- tetragonal Cu$_{2}$AsO$_{4}$ [I4$_{1}$/amd]: r2SCAN+U volume 11.1 Å³/atom
- tetragonal lithium strontium copper nitride LiSr$_{2}$CuN$_{2}$ [P4$_{2}$/mnm]: r2SCAN field gradient Vzz (N) 2.57 ×10²¹ V/m², field gradient's asymmetry (N) 0.88, quadrupole coupling size (N) 1.27 MHz, highest NQR line (N) 1.23 MHz
- tetragonal magnesium platinum tin phosphide MgPt$_{7}$Sn$_{2}$P$_{2}$ [I4/mmm]: r2SCAN interband ε2 (3 eV) 12, interband ε2 (5 eV) 5.7
- monoclinic titanium niobium silicide Ti$_{2}$Nb$_{3}$Si$_{4}$ [P2$_{1}$/c]: r2SCAN electrons per atom (filled shells, Ti 3d) 2.9, band centre from the Fermi level (filled shells, Ti 3d) -2.09 eV, electrons per atom (filled shells, Nb 4d) 4.5, band centre from the Fermi level (filled shells, Nb 4d) -2.93 eV, electrons per atom (filled shells, Si 3p) 2.9, band centre from the Fermi level (filled shells, Si 3p) -3.83 eV
- CuAsSe [Pnma]: LDA density of states within about 0.4 eV of the Fermi level 0.144 states/eV per atom
- Bi2Sb2Te3Se3 [R3m], plane: (1 0 1), donors: 5, acceptors: 5, bias: 0.3, share: 40: Kwant, on bands from HSE06's form (at 40% exact exchange) with spin-orbit coupling tunnelling current at a reverse bias of 0.3 V 7.43 log₁₀ of A/cm², tunnelling resistance at zero bias -7.8 log₁₀ of Ω cm², peak forward tunnelling current 6.7 log₁₀ of A/cm²
- tetragonal intermetallic Cr$_{2}$Pd$_{9}$Sn [P4/mmm]: r2SCAN sizes of spin moments (with spin-orbit coupling, Cr) 3.41 μB
- C15 LaRu$_{2}$: r2SCAN+rVV10 energy of formation -0.09 eV/atom